Calculated properties

[r2SCAN meta-GGA] (210)-oriented orthorhombic UHgPb2O8 surface (space group No. 47): work function φ = 6.73 eV
[DFT-LDA] trigonal PdTeSe (space group No. 156), 3 + 3 superlattice: volume per atom = 21.1 Å^3/atom
[r2SCAN meta-GGA] TaNbFe4 (space group F-43m): bulk modulus B0 = 189 GPa
[DFT (PBEsol)] monoclinic Cd6S3SeTe2 (space group No. 8): calculated min. direct gap = 0.172 eV
[HSEsol] orthorhombic ordered TaMo0.5W0.5S4 (space group No. 25): density of electronic states g(E) within roughly 0.4 eV on either side of the Fermi level = 0.292 states/eV per atom
[r2SCAN meta-GGA] triclinic Zn2Cu3Ni2 (space group No. 2): C44 = 78.5 GPa, C55 = 53.6 GPa, C66 = 67.4 GPa, C14 = 10.6 GPa, C15 = -27.8 GPa, C16 = 15.8 GPa
[HSE06 hybrid DFT] AgCd2AlTe4 (space group I-42m), (001) surface, ending in half a plane of Cd over 2 Te, from the bulk band edges: surface electron affinity (EA) = 3.72 eV
[r²SCAN+rVV10 with HSE06 band edges] Ni(001) coating on Zr-terminated SrZrO3(010) (orthorhombic perovskite structure): Schottky barrier to the conduction band = 2.00 eV
[AM05+U] tetragonal CuSr2O2ClBr (space group No. 107): density of electronic states g(E) within roughly 0.4 eV on either side of the Fermi level = 0.128 states/eV per atom
[r²SCAN+rVV10 and r²SCAN] chalcopyrite MgGeSb2: frequency of the most intense Raman mode = 74 cm⁻¹, area percentage of the strongest Raman peak = 25, Raman scattering efficiency of the most intense mode = 11000 ×10⁻⁹ per cm per sr, total Raman scattering efficiency = 45000 ×10⁻⁹ per cm per sr, average ion-clamped dielectric constant = 13.01
[r2SCAN meta-GGA] orthorhombic CuRuY (space group No. 74): plasma energy = 4.25 eV, r.m.s. Fermi speed = 4.60 ×10⁵ m/s, product of electrical resistivity ρ and carrier mean free path λ = 13.2 ×10⁻¹⁶ Ω m², minimum plasma energy ħω_p = 3.45 eV, highest plasma frequency ωp in any direction = 5.43 eV, resistivity–mean free path product along the best axis = 8.05 ×10⁻¹⁶ Ω m²
[HSE06 hybrid DFT] monoclinic In2Se3 (space group No. 12): calculated energy gap = 1.00 eV; vs experiment: In2Se3 (α): band gap = 1.35 eV